Calculated properties

Crystal & Symmetry & System & Functional & Remark & Result \\
\hline
distorted perovskite strontium hafnium sulfide & - & native S interstitial (S$_{i}$), under the most favorable growth conditions for the defect & r²SCAN with HSE06 band edges & further charges may be stable & defect formation energy at the valence band maximum (q = -2) 5.63 eV \\
molybdenum trioxide & #176 & O-site N (NO), Wyckoff position 6h (0.5, 0.42, 0.25), chemical potentials set by the host's decomposition phases & r²SCAN with HSE06 band edges & - & defect formation energy at the valence band maximum (q = +2) 1.67 eV; defect formation energy at the valence band maximum (q = +1) 3.15 eV; defect formation energy at the valence band maximum (q = 0) 5.41 eV; defect formation energy at the valence band maximum (q = -1) 7.60 eV \\
celestine (strontium sulfate) & - & O-site Cl (ClO), Wyckoff position 4c at (0.2, 0.25, 0.54), growth conditions giving the defect its lowest formation energy & r²SCAN with HSE06 band edges & - & defect formation energy at the valence band maximum (q = +1) -0.95 eV; defect formation energy at the valence band maximum (q = 0) 2.47 eV; defect formation energy at the valence band maximum (q = -1) 6.38 eV \\
monocalcium aluminate & #11 & O-site F (FO), 2e position (0.04, 0.25, 0.7), grown under conditions most conducive to this defect & r²SCAN with HSE06 band edges & - & defect formation energy at the valence band maximum (q = +1) -3.26 eV; defect formation energy at the valence band maximum (q = -1) 7.98 eV; defect formation energy at the valence band maximum (q = -2) 14.91 eV \\
yttrium indium oxide & #185 & O-site F (FO), Wyckoff position 6c at (0.31, 0, 0.1), growth conditions giving the defect its lowest formation energy & r²SCAN with HSE06 band edges & - & defect formation energy at the valence band maximum (q = +1) -2.56 eV; defect formation energy at the valence band maximum (q = 0) 0.97 eV \\
MgSn2O3 & Pnma & interstitial H, in the growth that favours it most & r²SCAN with HSE06 band edges & - & defect formation energy at the valence band maximum (q = +1) 0.58 eV; defect formation energy at the valence band maximum (q = -1) 2.60 eV \\
scheelite-type LuVO4 & I41/a & F on O's site, in the growth that favours it most & r²SCAN with HSE06 band edges & - & defect formation energy at the valence band maximum (q = +1) -2.19 eV; defect formation energy at the valence band maximum (q = 0) 0.59 eV \\
topaz-type Al$_2$GeO$_4$F$_2$ & - & Al-site Mg (MgAl), under the most favorable growth conditions for the defect & r²SCAN with HSE06 band edges & further charges may be stable & defect formation energy at the valence band maximum (q = 0) 1.83 eV; defect formation energy at the valence band maximum (q = -1) 3.76 eV \\
zinc selenite & #62 & Zn-site Li (LiZn), under the most favorable growth conditions for the defect & r²SCAN with HSE06 band edges & further charges may be stable & defect formation energy at the valence band maximum (q = +1) 1.94 eV; defect formation energy at the valence band maximum (q = 0) 1.35 eV; defect formation energy at the valence band maximum (q = -1) 2.16 eV \\
reidite (zirconium silicate) & #88 & Si on the Zr site (SiZr), under the most favorable growth conditions for the defect & r²SCAN with HSE06 band edges & further charges may be stable & defect formation energy at the valence band maximum (q = +2) 1.62 eV; defect formation energy at the valence band maximum (q = 0) 4.71 eV; defect formation energy at the valence band maximum (q = -1) 9.21 eV; defect formation energy at the valence band maximum (q = -2) 14.16 eV \\
Bi$_2$AsS$_2$ & #12 & S-site F (FS), most favourable growth environment for this defect, position 4i, (x, y, z) = (0.33, 0, 0.42) & r²SCAN+rVV10 with HSE06 band edges & further charges may be stable & defect formation energy at the valence band maximum (q = +1) 0.32 eV; defect formation energy at the valence band maximum (q = -1) 1.56 eV \\
β-tellurium trioxide & - & Te-site Sb (SbTe), at the chemical potentials of the host's decomposition phases & r²SCAN with HSE06 band edges & further charges may be stable & defect formation energy at the valence band maximum (q = +1) 2.07 eV; defect formation energy at the valence band maximum (q = 0) 1.90 eV; defect formation energy at the valence band maximum (q = -1) 2.93 eV \\
monoclinic tungsten trioxide & #14 & Li in an interstitial position (Li$_{i}$), under the most favorable growth conditions for the defect & r²SCAN with HSE06 band edges & - & defect formation energy at the valence band maximum (q = +1) -2.66 eV; defect formation energy at the valence band maximum (q = 0) 0.23 eV \\
In$_7$GaO$_{12}$ & #15 & vacancy on the In sublattice (VIn), 4a site (0, 0, 0), most favorable growth conditions for the defect & r²SCAN with HSE06 band edges & - & defect formation energy at the valence band maximum (q = +2) 4.28 eV; defect formation energy at the valence band maximum (q = +1) 4.88 eV; defect formation energy at the valence band maximum (q = 0) 6.20 eV; defect formation energy at the valence band maximum (q = -2) 9.20 eV; defect formation energy at the valence band maximum (q = -3) 11.09 eV \\
Mg$_2$ZnTe$_3$ & #9 & Mg-site Fe (FeMg), 4a site (0, 0.08, 0), most favorable growth conditions for the defect & r²SCAN+rVV10 with HSE06 band edges & further charges may be stable & defect formation energy at the valence band maximum (q = +1) -0.17 eV; defect formation energy at the valence band maximum (q = 0) 0.51 eV; defect formation energy at the valence band maximum (q = -1) 2.67 eV; defect formation energy at the valence band maximum (q = -2) 6.49 eV \\
germanium monosulfide & #11 & S-site O (OS), under the most favorable growth conditions for the defect & r²SCAN+rVV10 with HSE06 band edges & The perfect crystal gains by a distortion that a defect or a carrier set off in another calculation, so it is probably unstable at 0 K, and these numbers are for the undistorted form & defect formation energy at the valence band maximum (q = 0) 0.82 eV; defect formation energy at the valence band maximum (q = -1) 2.16 eV; defect formation energy at the valence band maximum (q = -2) 2.29 eV \\